At the DFT (r2SCAN) level, Rb2AuCuSe2 in C2/m shows a mean distance from the Rb site to its 9 nearest neighbours of 3.635 Å.